DFT results

Compound & Space group & Case & Method & Remark & Result \\
\hline
Cu$_2$O(AsO$_4$) & Pnnm, no. 58 & - & HSE06 & - & theoretical E$_g$^dir 0.44 eV \\
Fe$_3$Pd$_4$Cu & I4/mmm, no. 139 & - & r2SCAN & - & bare Drude plasma energy 5.91 eV; smallest eigenvalue of the unscreened plasma frequency tensor 5.78 eV; LSPR quality factor −ε′/ε″ (λ = 633 nm) 0.26; solar absorptance at zero transmittance 35 %; daylight transmittance of a 10 nm film 19 %; spectral extent of optical hyperbolicity 0.00 eV \\
YZr$_{11}$ & P6/mmm, no. 191 & - & r2SCAN & - & bulk modulus B$_0$ 83 GPa \\
V$_2$O$_5$ & Pnma, no. 62 & CB electrons & r2SCAN + spin-orbit coupling & - & S at carrier concentration 1e+18 cm⁻³ and T = 600 K -763 μV K⁻¹; S at carrier concentration 1e+19 cm⁻³ and T = 600 K -564 μV K⁻¹; S at carrier concentration 1e+20 cm⁻³ and T = 600 K -367 μV K⁻¹; S at carrier concentration 1e+21 cm⁻³ and T = 600 K -174 μV K⁻¹ \\
AgAl5 & P63/mmc & - & r2SCAN & - & bulk modulus B$_0$ 97 GPa \\
RbSnIO$_6$ & P6$_3$22, no. 182 & - & r2SCAN & signs depend on the cell's orientation & piezoelectric strain coefficient d$_{14}$ 1.1 pC/N \\
Rh$_3$Sn & P6$_3$/mmc, no. 194 & - & r2SCAN & - & cell volume per atom 15.1 Å3/atom \\
LiSrBS$_3$ (010) surface & Pnma, no. 62 & terminated by a half layer of Li, with S beneath & r2SCAN & - & offset of occupied surface levels above the VB edge 0.14 eV; mean of the two principal surface stresses (tension positive) 0.4 N/m \\
BaBiO$_3$ & Imma, no. 74 & - & r2SCAN & - & mean Bader atomic volume of barium 24.0 Å³; mean Bader atomic volume of bismuth 14.5 Å³; mean Bader atomic volume of oxygen 14.8 Å³ \\
X2-Y$_2$SiO$_5$ & C2/c, no. 15 & magnesium substitutional on yttrium, 8f lattice site located at 0.14, 0.12, 0.84 & r2SCAN with HSE06 band edges & further charges may be stable & number of unpaired electrons (q = +2) 1; number of unpaired electrons (q = 0) 1; number of unpaired electrons (q = -1) 0.00 \\
Ba$_2$BiBr & R-3m, no. 166 & - & r2SCAN+rVV10 & - & magnitude of the Bi quadrupole coupling constant 145 MHz; Bi NQR frequency ν$_{NQR}$ (highest line) 24.2 MHz; EFG V$_{zz}$ (Br) -5.53 ×10²¹ V/m²; bromine electric field gradient (EFG) asymmetry parameter 0.00; magnitude of the Br quadrupole coupling constant 41.2 MHz; Br NQR frequency ν$_{NQR}$ (highest line) 20.6 MHz \\
TiVO3 & R3c & at 300 K & r2SCAN+U & - & cubic anharmonic force as a percentage of the harmonic force at classical thermal displacements 17; Γ$_{4ph}$ as a percentage of Γ$_{total}$ for heat-carrying phonons 3; wave-like tunneling share of κ$_L$ in percent 2 \\
CaCuSF & P4/nmm, no. 129 & - & r2SCAN & - & bulk modulus B$_0$ 83 GPa \\
alpha-Al$_2$O$_3$ & R-3c, no. 167 & defect pair of a chlorine substitutional on oxygen and interstitial oxygen & HSE06 & - & total magnetisation (charge state +2) 1 Bohr magnetons; total magnetisation (charge state +1) 0 Bohr magnetons; total magnetisation (charge state -1) 0 Bohr magnetons \\
monoclinic HfO$_2$ & P2$_1$/c, no. 14 & defect pair of the hydrogen interstitial and the nitrogen interstitial & HSE06 & H_i–N_i(-2) can rearrange into a lower defect; the host may rearrange around H_i–N_i(-2); H_i–N_i can rearrange into a lower defect & metastable E(-/2-) - E$_{VBM}$ 2.79 eV; metastable E$_{CBM}$ - E(-/2-) 2.90 eV \\
ordered Ba$_3$BiSb$_{0.5}$P$_{0.5}$ & P2$_1$/c, no. 14 & - & r2SCAN+rVV10 & - & E above hull 45 meV/atom; E$_{coh}$ 3.67 eV/atom; ρ 5.05 g cm⁻³; ΔH$_f$ (incl. SOC) -1.181 eV/atom \\
Ti$_2$SbS$_6$ & C2/m, no. 12 & - & r2SCAN+rVV10 & - & dip position in the reflection spectrum 420 nm; reflectance R(λ$_{dip}$) 25 % \\
AgNiSbS$_3$ & P2$_1$2$_1$2$_1$, no. 19 & tellurium substitutional on antimony & r2SCAN with HSE06 band edges & - & emission linewidth at 300 K for hole capture by the 0 charge state 0.20 eV \\
BN & F-43m & Be on B's site next to a vacancy of B & HSE06 & Be_B–v_B(-4) may not be converged; Be_B–v_B can rearrange into a lower defect & total magnetisation (charge state -4) 0 Bohr magnetons \\
cassiterite (SnO$_2$) & - & defect pair of a gallium substitutional on tin and a nitrogen substitutional on oxygen & HSE06 & Ga_Sn–N_O(+4) may not be converged; shallow levels aren't counted & highest thermodynamically stable charge state 4 e \\
ordered Mg$_{0.5}$Cd$_{0.5}$Te$_{0.75}$Se$_{0.25}$ & C2, no. 5 & nitrogen substitutional on selenium & r2SCAN+rVV10 with HSE06 band edges & further charges may be stable & number of unpaired electrons (q = 0) 1; number of unpaired electrons (q = -1) 0.00 \\
YPd2Si2 & I4/mmm & - & r2SCAN & - & root-mean-square displacement of Y along one axis at 0 K 0.039 Å; root-mean-square displacement of Pd along one axis at 0 K 0.037 Å; root-mean-square displacement of Si along one axis at 0 K 0.048 Å \\
Bi$_2$FeSbO$_8$ & Cmmm, no. 65 & - & r2SCAN & - & theoretical energy gap 0.00 eV \\
La (111)/A-type sesquioxide-structured La$_2$O$_3$ (0001) interface & - & - & r2SCAN+rVV10 & this method failed a lab check: a work of adhesion's change between two substrates & ideal work of separation 1.26 J/m²; effective work of adhesion min(W$_{sep}$, 2γ_metal) 1.26 J/m²; θ$_c$ 61 degrees \\
ZrNb$_3$O$_6$ & R-3, no. 148 & - & r2SCAN + spin-orbit coupling & The undoped crystal's own electrons and holes change the coefficient by 10 μV/K or more up to 10¹⁸ per cm³ at 900 K, and the second set's often at heavier doping and lower temperature too. Those values hang on the gap, and on giving electrons and holes the same relaxation time. r2SCAN usually makes a gap too narrow. HSE06 gives these bands a gap of 1.93 eV & a-axis Seebeck coefficient α$_a$ (undoped, T = 600 K) 413 μV K⁻¹; a-axis Seebeck coefficient α$_a$ (undoped, T = 900 K) 273 μV K⁻¹; intrinsic Seebeck coefficient along the c axis at 600 K -82 μV K⁻¹; intrinsic Seebeck coefficient along the c axis at 900 K -87 μV K⁻¹ \\
C$_{16}$H$_{16}$O$_5$S & P-1, no. 2 & nitrogen substitutional on oxygen, Wyckoff site 2i, x = 0.38, y = 0.75, z = 0.55 & r2SCAN+rVV10 with HSE06 band edges & - & zero-phonon line for hole capture in charge state -1 2.82 eV; d$_{FC}$ (hole capture, initial charge state -1) 0.32 eV; mean energy of the phonons coupled to hole capture by a centre of charge -1 114 meV; classical activation barrier to radiationless hole capture at a centre of charge -1 4.79 eV; photoluminescence peak energy for radiative recombination of a valence-band hole with the defect in charge state -1 2.49 eV; emission linewidth at 300 K for hole capture by the -1 charge state 0.46 eV \\
RbAuI$_3$ & C2/m, no. 12 & after r2SCAN+rVV10 structural relaxation & CAM-B3LYP & - & theoretical E$_g$^dir 2.98 eV \\
BaMg$_2$PtGe & I4mm, no. 107 & - & r2SCAN & metallic, and in good metals electrons carry most of the heat & ratio of bulk modulus to shear modulus 2.27; speed of longitudinal sound waves 3.81 km/s; shear sound velocity 2.01 km/s; average elastic wave velocity v$_m$ 2.24 km/s; Debye temperature θ$_D$ 233 K; minimum lattice thermal conductivity κ$_{min}$ 0.53 W m-1 K-1 \\
Ge$_{33.33}$O$_{66.67}$ glass & - & iridium substitutional on germanium, averaged over sites & HSE06 & this method failed its lab check; a learned potential made the glass & E(+/0) - E$_{VBM}$ 2.29 eV; E$_{CBM}$ - E(+/0) 2.94 eV; E(0/-) - E$_{VBM}$ 3.84 eV; E$_{CBM}$ - E(0/-) 1.39 eV; E(-/2-) - E$_{VBM}$ 4.68 eV; E$_{CBM}$ - E(-/2-) 0.54 eV \\
SmAuSn & P6$_3$mc, no. 186 & CB electrons & r2SCAN + spin-orbit coupling & The undoped crystal's own electrons and holes change the coefficient by 10 μV/K or more up to 10²¹ per cm³ at 300 K, up to 10²¹ at 600 K and up to 10²¹ at 900 K, and the second set's often at heavier doping and lower temperature too. Those values hang on the overlap, and on giving electrons and holes the same relaxation time. r2SCAN can close a real gap. In the DFT code and without spin-orbit coupling, HSE06 gives these bands no gap & S at carrier concentration 1e+18 cm⁻³ and T = 300 K -21 μV K⁻¹; S at carrier concentration 1e+19 cm⁻³ and T = 300 K -21 μV K⁻¹; S at carrier concentration 1e+20 cm⁻³ and T = 300 K -27 μV K⁻¹; S at carrier concentration 1e+21 cm⁻³ and T = 300 K -39 μV K⁻¹ \\
Ti6Fe7Al16 & Fm-3m & - & PBEsol+DMFT at 600 K with a fixed double counting & - & proportion of states on the magnetic ions at the poorer edge of the DMFT band gap, defined as 0 if the gap is absent or set by a broad band 0.00 %; mean long-time local moment on iron in dynamical mean-field theory 0.59 Bohr magnetons \\
Ti$_4$NiAu & P4/mmm, no. 123 & - & PBEsol & - & DOS within ~0.2 eV of E$_F$ 0.683 states/eV per atom; arithmetic mean of the Voigt and Reuss shear moduli 59.73 GPa; isotropic Young's modulus in the Voigt–Reuss–Hill (VRH) scheme 158.4 GPa; single-crystal elastic constant C11 238.1 GPa; single-crystal elastic constant C12 87.73 GPa; single-crystal elastic constant C13 133.4 GPa \\